formula	space group	theory	result
LaScPd2	P4/mmm	DFT-r2SCAN	shear modulus μ 22.2 GPa; tensile modulus 61.7 GPa; Poisson's ratio 0.39; ρ 7.86 g/cc; bulk modulus (K) 90.0 GPa; universal anisotropy 0.50
SrRhCuSb2	P4/nmm	DFT-r2SCAN	shear modulus μ 26.6 GPa; tensile modulus 71.9 GPa; Poisson's ratio 0.35; ρ 7.39 g/cc; bulk modulus (K) 81.8 GPa
ferrous tantalate	#136	r2SCAN+U+rVV10	shear modulus μ 87 GPa; tensile modulus 230 GPa
SrLaMnN4	P21/m	DFT-r2SCAN	shear modulus μ 30.3 GPa; tensile modulus 79.5 GPa; Poisson's ratio 0.31; ρ 5.11 g/cc; bulk modulus (K) 64.8 GPa; universal anisotropy 1.0
Al1 Sb1 Te1 Zn1	#26	DFT-r2SCAN	shear modulus μ 29 GPa; tensile modulus 72 GPa
As1 Sc2 Se1	#166	DFT-r2SCAN	shear modulus μ 58.6 GPa; tensile modulus 144 GPa; Poisson's ratio 0.23; ρ 4.94 g/cc; bulk modulus (K) 87.8 GPa; universal anisotropy 0.45
Hf5 Mo4 Re2 Ta1	#38	DFT-r2SCAN	shear modulus μ 71 GPa; tensile modulus 191 GPa
Ni1 O24 P6 Sb3	#146	r2SCAN+U	shear modulus μ 48.4 GPa; tensile modulus 119 GPa; Poisson's ratio 0.23; ρ 3.76 g/cc; bulk modulus (K) 72.2 GPa; universal anisotropy 0.32
Hf1 Mn4 Nb1	#216	DFT-r2SCAN	shear modulus μ 88.5 GPa; tensile modulus 199 GPa; Poisson's ratio 0.13; ρ 8.77 g/cc; bulk modulus (K) 89.2 GPa; universal anisotropy 0.01
Ti2NiPt	P4/mmm	DFT-r2SCAN	shear modulus μ 76.4 GPa; tensile modulus 202 GPa; Poisson's ratio 0.32; ρ 10.1 g/cc; bulk modulus (K) 186 GPa; universal anisotropy 0.88
Mn1 S3 Ti1	#148	DFT-r2SCAN	shear modulus μ 40.3 GPa; tensile modulus 103 GPa; Poisson's ratio 0.28; ρ 3.57 g/cc; bulk modulus (K) 78.6 GPa; universal anisotropy 0.06
Fe5 Ga1 Ge2	#139	DFT-r2SCAN	shear modulus μ 58 GPa; tensile modulus 153 GPa
Al2 Ga2 Mg3	#71	DFT-r2SCAN	shear modulus μ 23.1 GPa; tensile modulus 61.4 GPa; Poisson's ratio 0.33; ρ 3.40 g/cc; bulk modulus (K) 58.7 GPa; universal anisotropy 0.19
Mg2 Mo3 O8	#186	r2SCAN+U	shear modulus μ 84.5 GPa; tensile modulus 219 GPa; Poisson's ratio 0.30; ρ 5.41 g/cc; bulk modulus (K) 175 GPa; universal anisotropy 0.50
Nb3 Se8 V1	#166	r2SCAN+rVV10	shear modulus μ 21.6 GPa; tensile modulus 54.5 GPa; Poisson's ratio 0.26; ρ 5.93 g/cc; bulk modulus (K) 34.0 GPa; universal anisotropy 5.3
B4 C7 Re2 W7	#187	DFT-r2SCAN	shear modulus μ 300 GPa; tensile modulus 715 GPa
Al1 Au2 Ba6	#69	r2SCAN+rVV10	shear modulus μ 9.3 GPa; tensile modulus 23.8 GPa; Poisson's ratio 0.28; ρ 5.47 g/cc; bulk modulus (K) 17.6 GPa; universal anisotropy 0.56
Th3P4-type Th<sub>3</sub>As<sub>4</sub>	-	DFT-r2SCAN	shear modulus μ 55 GPa; tensile modulus 140 GPa
Ag3 Ca2 Zn2	#12	DFT-r2SCAN	shear modulus μ 23.0 GPa; tensile modulus 60.8 GPa; Poisson's ratio 0.32; ρ 6.04 g/cc; bulk modulus (K) 54.3 GPa; universal anisotropy 1.1
In2 La1 Mg1 Pd4	#166	DFT-r2SCAN	shear modulus μ 25.1 GPa; tensile modulus 69.3 GPa; Poisson's ratio 0.38; ρ 8.69 g/cc; bulk modulus (K) 92.8 GPa; universal anisotropy 0.56
B5 Li1 O10 Pb2	#11	DFT-r2SCAN	shear modulus μ 30.3 GPa; tensile modulus 77.6 GPa; Poisson's ratio 0.28; ρ 5.17 g/cc; bulk modulus (K) 55.5 GPa; universal anisotropy 1.5
As3 Ca1 Rh6 Si1	#187	DFT-r2SCAN	shear modulus μ 78.0 GPa; tensile modulus 206 GPa; Poisson's ratio 0.32; ρ 9.06 g/cc; bulk modulus (K) 193 GPa; universal anisotropy 0.13
Co2 Ga3	#123	DFT-r2SCAN	shear modulus μ 66 GPa; tensile modulus 168 GPa
B1 Na1 O8 Si3	#4	r2SCAN+rVV10	shear modulus μ 49 GPa; tensile modulus 116 GPa
Zn2GaPN4	Pc	DFT-r2SCAN	shear modulus μ 109 GPa; tensile modulus 277 GPa
Cu9 Eu1 Mg2	#194	DFT-r2SCAN	shear modulus μ 45.2 GPa; tensile modulus 118 GPa; Poisson's ratio 0.31; ρ 7.36 g/cc; bulk modulus (K) 103 GPa; universal anisotropy 0.05
Ca11 Fe2 N10	#8	DFT-r2SCAN	shear modulus μ 30 GPa; tensile modulus 78 GPa
Rh2 Sb1 Te1	#187	DFT-r2SCAN	shear modulus μ 50.8 GPa; tensile modulus 136 GPa; Poisson's ratio 0.34; ρ 9.66 g/cc; bulk modulus (K) 144 GPa; universal anisotropy 0.26
As1 Ge1 Po3	#11	DFT-r2SCAN	shear modulus μ 10 GPa; tensile modulus 25 GPa
MgHgTe2	Pmn21	r2SCAN+rVV10	shear modulus μ 13 GPa; tensile modulus 35 GPa
MgSO4	Cmcm	r2SCAN+U+rVV10	shear modulus μ 58 GPa; tensile modulus 141 GPa
Ca16MnV15O48	P-1	r2SCAN+U	shear modulus μ 106 GPa; tensile modulus 269 GPa